First-principles data

Li2PbTiCl8 (space group P-1) was studied in r2SCAN+rVV10, where its E$_{hull}$ equals 56 meV atom⁻¹, its cohesive energy of the solid equals 3.62 eV per atom, its density equals 3.16 g/cc and its formation energy with SOC equals -1.783 eV per atom.
Within r2SCAN+rVV10, AsTe$_{5}$ (space group Cmmm, no. 65) is found to have a total DOS at the Fermi energy calculated with SOC of 0.44 per eV per atom.
NaMg$_{4}$V$_{3}$O$_{12}$ (space group I$\bar{4}$2d, no. 122) was studied in DFT (r2SCAN), where its basal-plane hole effective mass equals 7.1 m₀.
Within r2SCAN+rVV10, a-Si$_{0.84}$Al$_{0.1}$Mg$_{0.06}$O$_{1.89}$ (remark: a learned potential made the glass) is found to have a Cahill minimum lattice thermal conductivity at 300 K of 1.0 W/m·K, a Cahill–Pohl κ$_{min}$(T → ∞) of 1.2 W/m·K, a longitudinal acoustic velocity of 5.96 km s⁻¹ and a transverse sound speed c$_{T}$ of 3.53 km s⁻¹.
TeO$_{3}$ (space group Pnma, no. 62) was studied in DFT (r2SCAN), where its stiffness coefficient c$_{11}$ equals 283 GPa, its stiffness coefficient c$_{12}$ equals -16.1 GPa, its stiffness coefficient c$_{13}$ equals 119 GPa, its stiffness coefficient c$_{22}$ equals 464 GPa, its stiffness coefficient c$_{23}$ equals -48.6 GPa and its stiffness coefficient c$_{33}$ equals 223 GPa.
Within DFT (r2SCAN), K$_{2}$TlIn$_{9}$Ga$_{6}$O$_{24}$ (space group P$\bar{3}$m1, no. 164) is found to have a shear modulus G of 65 GPa and a Young's modulus E of 171 GPa.
Within the study of adsorption in HSE06 (starting from r2SCAN's structures), LaAg$_{2}$Bi$_{2}$(151) (space group Cmcm, no. 63) is found to have an energy of hydrogen adsorption with the Heyd–Scuseria–Ernzerhof (HSE06) functional of -0.09 eV, an energy of sulfur adsorption with the Heyd–Scuseria–Ernzerhof (HSE06) functional of -0.91 eV and a hydrogen adsorption energy minus sulfur adsorption energy with the HSE06 hybrid functional of 0.82 eV.
Ba$_{2}$BiS$_{3}$ (space group Immm, no. 71) was studied in r2SCAN+rVV10, where its Fermi-level density of states equals 0.087 per eV per atom.
Within r2SCAN+D3(BJ)-ATM, CsKGaCl$_{5}$ (space group Imm2, no. 44) is found to have an average high-frequency dielectric constant of 2.527 and an isotropically averaged refractive index n(λ → ∞) of 1.590.
PtSSe/Mo$_{0.25}$W$_{0.75}$Te$_{2}$ bilayer was studied in r2SCAN+rVV10 with HSE06 band edges (remark: this method failed a lab check: barrier for holes), where its VBO (Mo$_{0.25}$W$_{0.75}$Te$_{2}$ relative to PtSSe) equals 1.15 eV.
vacancy-ordered double perovskite Cs$_{2}$PdBr$_{6}$ was studied in r2SCAN+rVV10, where its volume equals 33 Å³ per atom.
In experiments on CaSO4 (anhydrite, Cmcm), the thermal conductivity is 4.76 W/(m K) (polycrystal, 298 K, mineral aggregate, average over orientations) and the thermal conductivity is 4.8 W/(m K) (approximate value for rock-forming mineral). γ-CaSO$_{4}$ (space group P6$_{2}$22, no. 180) (T/K = 300) was studied in DFT (r2SCAN), where its lattice thermal conductivity along the a axis equals 2.3 W/m·K, its κ$_{L}$,b equals 2.3 W/m·K and its lattice thermal conductivity along the c axis equals 3.6 W/m·K.